DFT results

monoclinic ZrZn2O4 in #7 | PET-MAD, harmonic, at constant volume, on a structure that the potential relaxed and DFT didn't | MLIP harmonic CV(298 K): 135.8 J/(mol K)
monoclinic NbZrSe4 in #10 | PBEsol+DMFT | electronic specific heat coefficient Cel/T: 7.050 mJ/(mol K²)
trigonal Zn8Mg3Sc in #156 | r²SCAN | E_above_hull: 0.0 meV per atom | atomization energy per atom: 1.98 eV per atom | DOS at the Fermi level: 0.31 per eV per atom | γ_bare: 8.8 mJ/(mol K²) | volumetric mass density: 5.50 g cm⁻³
ScAuZnIn in F-43m | r²SCAN | E_above_hull: 75 meV per atom | atomization energy per atom: 3.33 eV per atom | DOS at the Fermi level: 0.28 per eV per atom | γ_bare: 2.64 mJ/(mol K²) | volumetric mass density: 9.47 g cm⁻³ | formation energy with SOC: -0.514 eV per atom
orthorhombic FeWV2 in #51 | r²SCAN | E_above_hull: 65 meV per atom | atomization energy per atom: 5.53 eV per atom | DOS at the Fermi level: 0.69 per eV per atom | γ_bare: 6.52 mJ/(mol K²) | volumetric mass density: 10.48 g cm⁻³ | formation energy with SOC: -0.028 eV per atom
trigonal Re2TiS4Se2 in #156, at a pressure of 2 GPa | PBEsol+DMFT | electronic specific heat coefficient Cel/T: 15.381 mJ/(mol K²)
tetragonal V3Ti in #129 | r²SCAN | E_above_hull: 23 meV per atom | atomization energy per atom: 4.66 eV per atom | DOS at the Fermi level: 1.14 per eV per atom | γ_bare: 10.80 mJ/(mol K²) | volumetric mass density: 5.66 g cm⁻³; vs experimental value: V0.75Ti0.25 (alloy, bcc, Im-3m): Sommerfeld coefficient 10.6 mJ/(mol K²) (normal state)
CsCl-type AlRu | r²SCAN | S_vib at 50 K: 2.4 J/(mol K) | S_vib at 100 K: 11.8 J/(mol K) | S_vib at 200 K: 33.2 J/(mol K) | S_vib at 298 K: 49.8 J/(mol K) | S_vib at 600 K: 82.6 J/(mol K) | S_vib at 1000 K: 107.6 J/(mol K)
L12 PdNi3 in #221 | PBEsol+DMFT | electronic specific heat coefficient Cel/T: 108.60 mJ/(mol K²)
trigonal V3TaTi2C4 in #164, at a pressure of 8 GPa | PBEsol+DMFT | electronic specific heat coefficient Cel/T: 20.96 mJ/(mol K²)
W3CrP8 in Cm | r²SCAN | E_above_hull: 52 meV per atom | atomization energy per atom: 4.91 eV per atom | DOS at the Fermi level: 0.18 per eV per atom | γ_bare: 5.0 mJ/(mol K²) | volumetric mass density: 8.17 g cm⁻³ | formation energy with SOC: -0.354 eV per atom
hexagonal BaCl2 in #189 | r²SCAN+rVV10 | constant-volume heat capacity at 50 K: 31.8 J/(mol K) | constant-volume heat capacity at 100 K: 56.4 J/(mol K) | constant-volume heat capacity at 200 K: 69.3 J/(mol K) | constant-volume heat capacity at 298 K: 72.3 J/(mol K) | constant-volume heat capacity at 600 K: 74.1 J/(mol K) | constant-volume heat capacity at 1000 K: 74.7 J/(mol K); vs experimental value: BaCl2 (Pnma): heat capacity 75.1 J/(mol K) (298.15 K)
orthorhombic HgZnRh4Nb2 in #65 | PBEsol+DMFT | electronic specific heat coefficient Cel/T: 9.032 mJ/(mol K²)
rhombohedral Cu3NiSc2 in #166 | r²SCAN | E_above_hull: 28 meV per atom | atomization energy per atom: 4.34 eV per atom | DOS at the Fermi level: 0.65 per eV per atom | γ_bare: 9.12 mJ/(mol K²) | volumetric mass density: 6.53 g cm⁻³
ScPd5Au2 in Pbam | r²SCAN | E_above_hull: 3 meV per atom | atomization energy per atom: 4.43 eV per atom | DOS at the Fermi level: 0.27 per eV per atom | γ_bare: 5.12 mJ/(mol K²) | volumetric mass density: 12.66 g cm⁻³ | formation energy with SOC: -0.516 eV per atom
monoclinic Al4Au2Y3 in #12 | r²SCAN | E_above_hull: 35 meV per atom | atomization energy per atom: 4.48 eV per atom | DOS at the Fermi level: 0.38 per eV per atom | γ_bare: 8.10 mJ/(mol K²) | volumetric mass density: 6.68 g cm⁻³ | formation energy with SOC: -0.769 eV per atom
tetragonal Al2Pt2Ni2MnTi in #115 | r²SCAN | E_above_hull: 24 meV per atom | atomization energy per atom: 5.23 eV per atom | DOS at the Fermi level: 0.59 per eV per atom | γ_bare: 11.12 mJ/(mol K²) | volumetric mass density: 10.05 g cm⁻³ | formation energy with SOC: -0.754 eV per atom
AgAuZn in Imm2 | r²SCAN | E_above_hull: 43 meV per atom | atomization energy per atom: 2.71 eV per atom | DOS at the Fermi level: 0.25 per eV per atom | γ_bare: 1.77 mJ/(mol K²) | volumetric mass density: 12.64 g cm⁻³ | formation energy with SOC: -0.128 eV per atom
Mg6Ni2Ga in Immm | r²SCAN | E_above_hull: 78 meV per atom | atomization energy per atom: 2.61 eV per atom | DOS at the Fermi level: 0.44 per eV per atom | γ_bare: 9.27 mJ/(mol K²) | volumetric mass density: 3.38 g cm⁻³
hexagonal NiZr2SbP in #194, (0001) in-plane biaxial strain of +2.4% | PBEsol+DMFT | electronic specific heat coefficient Cel/T: 4.575 mJ/(mol K²)
monoclinic Mn2Th2Si2C in #12 | r²SCAN | E_above_hull: 0.0 meV per atom | atomization energy per atom: 5.63 eV per atom | DOS at the Fermi level: 0.57 per eV per atom | γ_bare: 9.38 mJ/(mol K²) | volumetric mass density: 8.44 g cm⁻³ | formation energy with SOC: -0.590 eV per atom
orthorhombic Rb3PS4 in #62 | r²SCAN+rVV10 | S_vib at 50 K: 55.2 J/(mol K) | S_vib at 100 K: 128.0 J/(mol K) | S_vib at 200 K: 229.6 J/(mol K) | S_vib at 298 K: 298.4 J/(mol K) | S_vib at 600 K: 430.4 J/(mol K) | S_vib at 1000 K: 530.4 J/(mol K)
monoclinic VSbO5 in #15 | r²SCAN | S_vib at 50 K: 9.8 J/(mol K) | S_vib at 100 K: 32.9 J/(mol K) | S_vib at 200 K: 84.0 J/(mol K) | S_vib at 298 K: 128.8 J/(mol K) | S_vib at 600 K: 228.2 J/(mol K) | S_vib at 1000 K: 311.5 J/(mol K)
orthorhombic FeCr2 in #69 | PBEsol+DMFT | electronic specific heat coefficient Cel/T: 46.68 mJ/(mol K²)